Computed values

[r2SCAN+U shifted to the HSE06 gap] Na2LiNi3O6 in P-1, triclinic: refractive index in the long-wavelength limit = 2.27, optical dielectric constant = 5.17, index of refraction at 589 nm = 2.49, double refraction at long wavelengths = 0.525, birefringence Δn at 589 nm = 0.601, absorption threshold for vertical transitions at α = 1 μm⁻¹ = 2.41 eV
[HSE06] fergusonite GdNbO4, (110) surface, thickness t = 14.4 Å: conduction band minimum below the vacuum level = 1.17 eV
[PBEsol] Al4Se3S2 in C2/m: frequency of the lowest Γ-point optical mode (negative values denote imaginary frequencies) = 96.20 1/cm
[MS-B86bl] LuScO2 in R-3m, rhombohedral, (11-20) surface, thickness t = 5.2 Å: WF = 2.65 eV
[r²SCAN] SrPt2Al5 in Immm: colour parameter L* = 77, CIE a* = 3, CIE 1976 b* coordinate = -2, colour coordinate C* (CIELAB) = 4
[r²SCAN] AgPd2F5 in C2/m, monoclinic: energy separation to the next valence band of the same spin = 0.71 eV
[r2SCAN+rVV10] Zn(O2)Cl2 in P-1, triclinic: energy above hull (E_hull) = 16 meV per atom, atomization energy per atom = 2.87 eV/atom, volumetric mass density = 2.88 g/cm³
[r²SCAN] PdRh2Te2 in Ibam, orthorhombic: ε2 at 0.5 eV excluding the intraband (Drude) term = 73, ε2 at 0.75 eV excluding the intraband (Drude) term = 48, ε2 at 1 eV excluding the intraband (Drude) term = 31, ε2 at 1.25 eV excluding the intraband (Drude) term = 37, ε2 at 1.5 eV excluding the intraband (Drude) term = 32, ε2 at 2 eV excluding the intraband (Drude) term = 22